Computed values

Task: estimate the SOGGA11 result for monoclinic ZnAl₂SnN₄ in Pm.
Answer: lowest ω_opt(Γ) (< 0 if imaginary) 109.2 cm-1

Task: estimate the DFT-r2SCAN result for Cu2BeSiTe4 in I-42m.
Answer: largest eigenvalue of κ_lat (r2SCAN, phonon BTE, T = 300 K) 14.42 W m-1 K-1

Q: What does DFT-r2SCAN give for monoclinic SnAs₂O₇ in P2₁?
A: The density is 4.26 g cm⁻³, the ΔE vs. competing phases is 9 meV/atom and the cohesive energy (E_coh) is 4.34 eV atom⁻¹.

Task: estimate the r²SCAN with HSE06 band edges result for N_O in monoclinic AgAuO₂ in P2₁/c.
Answer: unpaired electron count at charge 0 1 and unpaired electron count at charge -1 0.00

Task: estimate the DFT-r2SCAN result for tetragonal Ca₂ScNi₃As₄ in P4̄m2.
Answer: 4p orbital population per As atom (occupied states) 4.1 and centroid of the occupied As 4p PDOS (EF = 0) -3.70 eV

Task: estimate the r²SCAN+rVV10 result for Fd-3m ZnGa2O4(111) on P3121 GeO2(10-10).
Answer: shortest nearest-neighbour distance across the interface 1.84 angstrom and interfacial dipole shift -2.77 eV

Task: estimate the DFT-r2SCAN result for monoclinic PaCrAl in C2/m.
Answer: mean ε2 over 800–2500 nm (interband only, no Drude term) 45

Q: What does LAK give for C14 HfAl₂ in P6₃/mmc?
A: The heat of formation is -0.5 eV atom⁻¹.

Task: estimate the r²SCAN+rVV10 result for SiO₂-GeO₂-ZnO-TiO₂ glass (molar ratio 56:25:12:7) (remark: a learned potential made the glass).
Answer: density 2.89 g cm⁻³

Task: estimate the phonons at Γ and the response to a field (r²SCAN+rVV10) result for monoclinic Zn₃TeSe₂ in Cc.
Answer: static dielectric constant used in AMSET 9.8 and effective energy of the polar optical phonons 29 meV

Q: What does DFT-r2SCAN give for Ba3TaNb5Si4O26 in Cm?
A: The magnetic moment is 0.0 Bohr magnetons per atom.

Q: What does r²SCAN+rVV10 give for orthorhombic K₂TlCdCl₅ in Immm?
A: The Vzz at the K nucleus is -1.46 ×10²¹ V/m², the asymmetry parameter η of the K EFG tensor is 0.23, the magnitude of e²qQ/h at the K site is 2.13 MHz, the highest pure quadrupole resonance frequency of potassium is 1.07 MHz, the Vzz at the Tl nucleus is 3.72 ×10²¹ V/m² and the asymmetry parameter η of the Tl EFG tensor is 0.63.

Task: estimate the DFT-r2SCAN result for Y2NbO5 in Pnma.
Answer: volume 14 Å3/atom

Task: estimate the r²SCAN with spin–orbit coupling result for electrons in Ba3Sn2O7 in I4/mmm.
Answer: thermoelectric power (TEP) at 300 K with doping of 1e+18 per cubic centimetre -373 uV/K, thermoelectric power (TEP) at 300 K with doping of 1e+19 per cubic centimetre -186 uV/K and thermoelectric power (TEP) at 300 K with doping of 1e+20 per cubic centimetre -59 uV/K

Q: What does DFT-r2SCAN give for the (111) surface of NdSeF in P4/nmm (ending in Nd over Se) (remark: 4f levels left out)?
A: The azimuthally averaged tensile surface stress is 0.9 N/m.

Task: estimate the DFT-r2SCAN result for NbNi4B2 in Cmmm.
Answer: N_4d(EF) of Nb in states/(eV·Nb atom) 0.92, N_3d(EF) of Ni in states/(eV·Ni atom) 0.88 and N_2p(EF) of B in states/(eV·B atom) 0.19